Computed values

We ran optB86b-vdW on NbWO₂Cl₄ in Cm and found that its volume of the unit cell is 313.6 Å³ and its number of atoms in the cell is 16.

When InGa₄As₄Sb in R3m is calculated with DFT (LDA), the volume of the unit cell (hexagonal axes, 30 atoms) is 731.6 Å³.

We ran DFT-r2SCAN on RhSCl in R3̄m and found that its volume of the unit cell (hexagonal axes) is 355.0 Å³ and its number of formula units Z is 6.

We ran DFT-HSE06 on Rb₃CO₃F in P6₃/m and found that its volume of the unit cell is 310.2 Å³ and its number of formula units Z is 2.

We ran r2SCAN+rVV10 on strontium copper vanadium telluride (SrCuVTe₃) in P2₁/m and found that its volume of the unit cell is 320.3 Å³ and its number of atoms in the cell is 12.

When MgSc2N2F2 in F-43m is calculated with DFT-PBE, the volume of the unit cell is 754.9 Å³ and the number of atoms in the cell is 56.

When quadruple perovskite calcium copper ruthenate is calculated with vdW-DF-C09 (remark: doubtful), the volume of the unit cell (40 atoms) is 403.6 Å³.

When Pr₃Ga₃Ge₂O₁₀S₃ in P6̄2c is calculated with DFT-PBE, the volume of the unit cell is 674.9 Å³ and the number of atoms in the cell is 42.

When CuRu₃ intermetallic in Pm3̄m is calculated with PET-OMat-S (machine-learned potential), the volume of the unit cell (Z = 1) is 53.96 Å³ and the volume per atom is 13.49 Å³.

When vanadium niobium carbide (VNbC₂) in R3̄m is calculated with DFT-r2SCAN, the volume of the unit cell (hexagonal axes, 24 atoms) is 242.9 Å³.

We ran DFT-r2SCAN on LaYNi₃ intermetallic in Aem2 and found that its volume of the unit cell is 363.0 Å³ and its number of formula units Z is 4.

When Cu₂GeSeS₂ in Cc is calculated with PET-OMAD-S (machine-learned potential), the volume of the unit cell (24 atoms) is 453.4 Å³.

We ran DFT-PBEsol on PdNi intermetallic in R3̄m and found that its volume of the unit cell (hexagonal axes, 6 atoms) is 76.21 Å³.

We ran SevenNet-0 (machine-learned potential) on PbCO₂Cl in C2/m and found that its volume of the unit cell is 346.2 Å³ and its number of atoms in the cell is 20.

When LiBPbO₄ in I4̄ is calculated with SevenNet-l3i5+D3(BJ) (machine-learned potential), the volume of the unit cell (Z = 2) is 165.5 Å³.

We ran DFT-PBEsol on tantalum tungsten nitride (TaW₂N₃) in P6₃mc and found that its volume of the unit cell is 143.6 Å³ and its number of atoms in the cell is 12.

We ran DFT-r2SCAN on Ta₄Mo intermetallic in R3̄m and found that its volume of the unit cell (hexagonal axes, Z = 3) is 263.1 Å³ and its volume per atom is 17.54 Å³.

When sodium scandium iridium oxide (Na₁₅Sc₇Ir₈O₃₀) in C2/m is calculated with DFT-HSE06, the volume of the unit cell is 1344 Å³ and the number of atoms in the cell is 120.

We ran DFT-r2SCAN on ZnPdP in F-43m and found that its volume of the unit cell (12 atoms) is 188.6 Å³.

When scandium silver antimonide (ScAg₃Sb₂) in P4mm is calculated with r2SCAN+rVV10, the volume of the unit cell (Z = 13) is 1650 Å³ and the volume per atom is 21.16 Å³.

When MgZnSSe in P3m1 is calculated with SevenNet-l3i5+D3(BJ) (machine-learned potential), the volume of the unit cell is 90.39 Å³, the number of formula units Z is 1 and the volume per atom is 22.60 Å³.

We ran r2SCAN+rVV10 on cesium lithium sulfide (CsLiS) in P4/nmm and found that its volume of the unit cell is 152.3 Å³, its number of atoms in the cell is 6 and its volume per atom is 25.38 Å³.

When RuAsTe in P21/c is calculated with rev-vdW-DF2, the volume of the unit cell (Z = 4) is 247.7 Å³.

When B19 MgCd is calculated with DFT-PBEsol, the volume of the unit cell is 81.90 Å³, the number of formula units Z is 2 and the volume per atom is 20.48 Å³.